Computed values

Within PET-OMAD-S (machine-learned potential), tetragonal SnGeSi<sub>6</sub> [P-42m, #111] ((001)-plane biaxial strain: -1.2%) is found to have a lowest Γ-point phonon frequency excluding acoustic modes (imaginary reported as negative) of 68.69 cm⁻¹.

Within HSE06, tetragonal SrMgAgSi<sub>2</sub> [I-4m2, #119] is found to have a lowest Γ-point phonon frequency excluding acoustic modes (imaginary reported as negative) of 100.1 cm⁻¹.

Within PBEsol, tetragonal Mg<sub>2</sub>Y<sub>6</sub>Ga<sub>3</sub>Si [I4mm, #107] ((001)-plane biaxial strain: -0.8%) is found to have a lowest Γ-point phonon frequency excluding acoustic modes (imaginary reported as negative) of 79.03 cm⁻¹.

Within r²SCAN, trigonal Pb<sub>3</sub>Sn<sub>3</sub>S<sub>2</sub>Se<sub>4</sub> [P-3m1, #164] is found to have a lowest Γ-point phonon frequency excluding acoustic modes (imaginary reported as negative) of -38.47 cm⁻¹.

rhombohedral Sr<sub>2</sub>AuP [R-3m, #166] was studied in r²SCAN, where its lowest Γ-point phonon frequency excluding acoustic modes (imaginary reported as negative) equals 62.81 cm⁻¹, its directionally averaged lattice thermal conductivity κ<sub>L</sub> at room temperature equals 1.294 W/m·K, its phonon thermal conductivity κ<sub>ph</sub> in the plane normal to c at room temperature equals 1.409 W/m·K, its lattice thermal conductivity κ<sub>L</sub> along c at room temperature equals 1.065 W/m·K and its lattice thermal conductivity (κ<sub>xx</sub> + κ<sub>yy</sub> + κ<sub>zz</sub>)/3 at room temperature with one isotope per element equals 1.294 W/m·K.

Within PET-OMat-S (machine-learned potential), cubic NiCuTe [F-43m, #216] ((001)-plane biaxial strain: -3%) is found to have a lowest Γ-point phonon frequency excluding acoustic modes (imaginary reported as negative) of 109.3 cm⁻¹.

tetragonal LaOsSi<sub>3</sub> [I4mm, #107] (-3% (001) biaxial strain, out-of-plane dimension fixed) was studied in HSE06, where its lowest Γ-point phonon frequency excluding acoustic modes (imaginary reported as negative) equals 137.9 cm⁻¹.

rhombohedral Ga<sub>2</sub>PSb [R3m, #160] was studied in BEEF-vdW, where its lowest Γ-point phonon frequency excluding acoustic modes (imaginary reported as negative) equals 38.47 cm⁻¹.

tetragonal BaGa<sub>3</sub>Mg [I4mm, #107] was studied in PET-OMAD-S (machine-learned potential), where its lowest Γ-point phonon frequency excluding acoustic modes (imaginary reported as negative) equals 36.76 cm⁻¹.

trigonal Y<sub>3</sub>AuZn<sub>2</sub> [P-3m1, #164] was studied in HSE06, where its lowest Γ-point phonon frequency excluding acoustic modes (imaginary reported as negative) equals 46.89 cm⁻¹.

Within r²SCAN, monoclinic Ca<sub>2</sub>SnGeSe<sub>4</sub> [P2/m, #10] ((001)-plane biaxial strain: -1.5%) is found to have a lowest Γ-point phonon frequency excluding acoustic modes (imaginary reported as negative) of -40.18 cm⁻¹.

Within HSEsol, TiSi2-type TiGe<sub>2</sub> is found to have a lowest Γ-point phonon frequency excluding acoustic modes (imaginary reported as negative) of 104.8 cm⁻¹.

rhombohedral Pt<sub>2</sub>Au<sub>3</sub> [R-3m, #166] (+2% (0001) biaxial strain, out-of-plane dimension fixed) was studied in PBEsol, where its lowest Γ-point phonon frequency excluding acoustic modes (imaginary reported as negative) equals 32.41 cm⁻¹.

Within PET-OMAD-S (machine-learned potential), monoclinic ZrTaNbSi<sub>6</sub> [P2, #3] is found to have a lowest Γ-point phonon frequency excluding acoustic modes (imaginary reported as negative) of 117.4 cm⁻¹.

Within rVV10, orthorhombic LiH<sub>2</sub>I [Pmmn, #59] is found to have a lowest Γ-point phonon frequency excluding acoustic modes (imaginary reported as negative) of -187.8 cm⁻¹.

Within HSE12, tetragonal TiNbRu<sub>2</sub> [P4/mmm, #123] is found to have a lowest Γ-point phonon frequency excluding acoustic modes (imaginary reported as negative) of 139.8 cm⁻¹.